ZrAuZn$_2$ (F$\bar{4}$3m)
functional: r2SCAN
Zr 4d partial density of states at the Fermi level per eV per Zr atom: 0.72
Au 5d partial density of states at the Fermi level per eV per Au atom: 0.10
Zn 3d partial density of states at the Fermi level per eV per Zn atom: 0.007

In$_4$GaP$_4$As (I$\bar{4}$m2), at 1 GPa
functional: HSE06
volume strain ε$_V$: -1.381 %

Ba$_2$Ni$_2$In (R$\bar{3}$m), at 2 GPa
functional: HSE06
average DOS within approximately ±0.2 eV of the Fermi level: 0.813 states/eV per atom

HgZnS$_2$ (Pmn2$_1$), S$_{\mathrm{Hg}}$ defect
functional: r2SCAN with HSE06 band edges
remark: further charges may be stable
trap level E$_t$ − E$_v$ (+/2+): 0.26 eV
trap depth E$_c$ − E$_t$ (+/2+): 1.23 eV
trap level E$_t$ − E$_v$ (0/+): 0.57 eV
trap depth E$_c$ − E$_t$ (0/+): 0.92 eV
trap level E$_t$ − E$_v$ (2-/0): 1.22 eV
trap depth E$_c$ − E$_t$ (2-/0): 0.27 eV

V$_2$Pt$_3$Zn (P4/mmm)
functional: r2SCAN
room-temperature resistivity: 18.2 micro-ohm cm

Na$_4$NpO$_4$(OH)$_3$·2H$_2$O (P$\bar{1}$)
functional: r2SCAN
highest polar LO phonon frequency: 3747 cm⁻¹

Fe$_2$Ni$_3$Al (Cmmm)
functional: r2SCAN
net magnetic moment μ: 1.24 Bohr magnetons per atom

BaCuScTe2S (Cmcm)
functional: r2SCAN+rVV10 shifted to the HSE06 gap
static refractive index n(0): 2.91
ε$_{inf}$: 8.50
real part of the complex refractive index at 589 nm: 3.35
Δn(λ → ∞): 0.136
birefringence at 589 nm: 0.161
direct absorption edge (α = 1 μm⁻¹): 1.51 eV

HfAuGa (0001) surface (P$\bar{6}$m2), outermost layer Hf, subsurface Au
functional: r2SCAN
electron work function: 3.30 eV

Gd$_3$FeGaS$_7$ (P6$_3$)
functional: r2SCAN
energy above the convex hull: 8 meV/atom
energy of cohesion: 5.10 eV/atom
D$_{calc}$: 5.43 g/cc

BaCoP$_2$O$_7$ (P$\bar{1}$), at T = 300 K
functional: r2SCAN+U
median speed of heat-carrying phonons along the lowest-κ direction: 1.5 km s⁻¹
median lifetime of phonons carrying heat along the worst-conducting direction: 7.6 ps

Sc$_2$RuGa (P4/mmm), at 1.5 GPa
functional: r2SCAN
lattice constant a: 3.282 Å
c-axis length: 6.424 Å
D$_{calc}$: 6.256 g/cc
average nearest-neighbour interatomic distance: 2.793 Å
average distance from the Ga site to its 14 nearest neighbors: 3.045 Å

Mg$_{30}$ZnCoO$_{32}$ (P4/mmm)
functional: r2SCAN+U
site-projected magnetic moment of Co: 2.61 μ_B

InB$_3$P$_4$ (Cm)
functional: rSCAN
remark: doubtful: it includes the strain energy of another functional's geometry
formation energy per atom: 0.02 eV/atom

Zn$_4$SSe$_3$ (010) surface (Cm), slab thickness = 7.9 Å
functional: r2SCAN+D4+SOC
remark: doubtful: it includes the strain energy of another functional's geometry
surface energy γ: 0.53 J/m²

La$_2$Pd$_4$Zn$_3$Sn (P$\bar{4}$m2)
functional: r2SCAN
electric field gradient V$_{zz}$ at La: -1.81 ×10²¹ V/m²
lanthanum electric field gradient (EFG) asymmetry parameter: 0.27
La quadrupolar coupling magnitude: 9.00 MHz
highest La NQR frequency: 1.91 MHz
electric field gradient V$_{zz}$ at Sn: -5.06 ×10²¹ V/m²
tin electric field gradient (EFG) asymmetry parameter: 0.00